| Crystal | Symmetry | Functional | Result |
|---|---|---|---|
| Fe5Si3 | R-3m, no. 166 | DFT (r2SCAN) | conventional cell volume (hexagonal axes) 250.3 Å³; number of atoms in the cell 24; volume per atom 10.43 Å³ |
| MoCoNi2 | F-43m, no. 216 | DFT (PBE) | cell volume (16 atoms) 191.5 Å³ |
| β-Ga2Se3 | Cc, no. 9 | hybrid DFT (HSE06) | conventional cell volume (20 atoms) 506.8 Å³ |
| MgCN2 | I-42d, no. 122 | r2SCAN+rVV10 | conventional cell volume 430.7 Å³; number of atoms in the cell 32 |
| AuBr | I41/amd | PET-OMAD-S (machine-learned potential) | unit-cell volume (Z = 8) 443.7 Å³; volume per atom 27.73 Å³ |
| La4Al3O10 | I4/mmm, no. 139 | DFT (r2SCAN) | unit cell volume (Z = 2) 396.1 Å³ |
| Cs2Na3LiP2 | Pm, no. 6 | DFT (PBEsol) | cell volume 235.3 Å³; number of atoms in the cell 8 |
| SrLaPt2Ge6 | Amm2 | DFT (r2SCAN) | unit-cell volume 408.7 Å³; number of atoms in the cell 20 |
| Ca3MgF8 | Immm, no. 71 | DFT (r2SCAN) | unit cell volume 348.0 Å³; number of atoms in the cell 24; volume per atom 14.50 Å³ |
| Mo4CuPt3 | Amm2, no. 38 | hybrid DFT (HSE06) | unit cell volume (Z = 2) 234.1 Å³ |
| Nb3MoO6 | R3, no. 146 | CHGNet 0.3.0 (machine-learned potential) | conventional cell volume (hexagonal axes) 360.5 Å³; number of atoms in the cell 30; volume per atom 12.02 Å³ |
| LaNi | Cmcm, no. 63 | r2SCAN+D4 | unit cell volume 179.8 Å³; number of formula units Z 4 |
| HfV | P-6m2, no. 187 | DFT (PBEsol) | volume of the conventional unit cell 35.74 Å³; number of atoms in the cell 2 |
| Fr2CuF6 | I4/mmm, no. 139 | DFT (r2SCAN) | unit-cell volume 380.5 Å³; number of atoms in the cell 18 |
| In3AlAs3Sb | Pmm2 | hybrid DFT (HSE06) | conventional cell volume (8 atoms) 227.2 Å³ |
| RhPdPtSn | Pmmm, no. 47 | DFT (r2SCAN) | unit-cell volume 63.12 Å³; number of formula units Z 1; volume per atom 15.78 Å³ |
| TiTaC | P3m1, no. 156 | WC | cell volume 39.63 Å³; number of formula units Z 1 |
| laitakarite (Bi4Se3) | - | GFN1-xTB (tight binding) | unit cell volume (hexagonal axes, Z = 3) 576.7 Å³ |
| NiIrSi | Pnma, no. 62 | DFT (r2SCAN) | unit cell volume (Z = 4) 144.6 Å³; volume per atom 12.05 Å³ |
| Pb2SnSSe2 | P-3m1, no. 164 | AM05 | unit cell volume (6 atoms) 165.4 Å³ |
| LaSi3As5 | P-1, no. 2 | r2SCAN+rVV10 | cell volume V (Z = 4) 846.4 Å³; volume per atom 23.51 Å³ |
| Hf2Fe2In | Cmmm, no. 65 | DFT (r2SCAN) | unit cell volume (Z = 2) 176.9 Å³; volume per atom 17.69 Å³ |
| Pb2SnTiO6 | Pmm2, no. 25 | DFT (PBE) | conventional cell volume 138.4 Å³; number of atoms in the cell 10 |
| AgAl5 | P-3m1 | DFT (PBEsol) | unit cell volume 97.38 Å³; number of formula units Z 1 |
| Sc8Ir2Cu3AuIn2 | Pm, no. 6 | hybrid DFT (HSE06) | unit cell volume 299.6 Å³; number of formula units Z 1; volume per atom 18.72 Å³ |
| rock-salt TaC | - | rSCAN | volume of the unit cell (Z = 4) 88.57 Å³ |
| HfVO4 | P2/c | r2SCAN+U | conventional cell volume 123.4 Å³; number of formula units Z 2 |
| Hf11TiN16 | Pm | DFT (PBEsol) | unit cell volume (28 atoms) 327.9 Å³ |
| V4InC2S | P-6m2, no. 187 | DFT (r2SCAN) | unit-cell volume 97.68 Å³; number of formula units Z 1; volume per atom 12.21 Å³ |
| BaAl2ZrO6 | I-42m, no. 121 | DFT (PBE) | cell volume V 221.8 Å³; number of atoms in the cell 20 |
| L12 ZnPt3 | - | DFT (r2SCAN) | unit cell volume 59.10 Å³; number of atoms in the cell 4; volume per atom 14.77 Å³ |
| K3Mo2O7Cl | P63/mmc | PET-OMat-S (machine-learned potential) | unit cell volume 505.1 Å³; number of atoms in the cell 26 |